CsSCN (Pnma) | RPBE (remark: it relaxed far from the starting structure; from a calculation that gave no moduli) | C11: 9.8 GPa | C12: 1.1 GPa | C13: 5.1 GPa | C33: 8.4 GPa | C44: 1.2 GPa | C66: -1.9 GPa